Computed values

NbV3Si3Ge [Pm] by DFT-PBE → volume of the conventional unit cell (Z = 1) 115.2 Å³
PdNi4AlP [P4/mmm] by rVV10 → volume of the conventional unit cell (Z = 1) 87.32 Å³
CdGeAsSb [Cc] by DFT-PBEsol → volume of the conventional unit cell (Z = 4) 445.4 Å³
PbSn3S4 [R-3m] by MACE-MPA-0 (machine-learned potential) → volume of the conventional unit cell (hexagonal axes, Z = 3) 615.3 Å³
PdSnBi [R-3m] by HSE06+D3(BJ) → volume of the conventional unit cell (hexagonal axes, Z = 6) 416.4 Å³, volume per atom 23.13 Å³
YPt3B [P4mm] by r2SCAN+D3(BJ)-ATM → volume of the conventional unit cell (5 atoms) 78.51 Å³
BaMgGe [P4/nmm] by HSE12+SOC → volume of the conventional unit cell (Z = 2) 173.0 Å³
LaV2 [P6/mmm] by MS-PBEl (remark: not the ground state; doubtful) → volume of the conventional unit cell (Z = 1) 61.93 Å³, volume per atom 20.64 Å³
rock-salt LaTe [Fm-3m] by DFT (LDA) → volume of the conventional unit cell (Z = 4) 258.1 Å³
InAlO3 [P63/mmc] by DFT-HSE06 → volume of the conventional unit cell 108.2 Å³, number of formula units Z 2, volume per atom 10.82 Å³
KNb4O5F [P4/mmm] by DFT-r2SCAN → volume of the conventional unit cell (Z = 1) 145.2 Å³, volume per atom 13.20 Å³
Y4TiGe3O14 [R-3m] by DFT-r2SCAN → volume of the conventional unit cell (hexagonal axes) 741.8 Å³, number of atoms in the cell 66